| Formula | Symmetry | Method | Energy above hull [meV/atom] | Cohesive energy [eV/atom] | States at Fermi level [per eV per atom] | Unenhanced Sommerfeld coefficient [mJ/(mol K²)] | Density [g/cm³] | Formation energy with spin-orbit coupling [eV/atom] |
|---|---|---|---|---|---|---|---|---|
| ScZr5Ir6 | C2/m | r²SCAN | 75 | 7.19 | 0.62 | 17.6 | 13.01 | -0.911 |
| monoclinic TiTa2C2 | #15 | r²SCAN | 121 | 7.90 | 0.55 | 6.45 | 11.37 | -0.735 |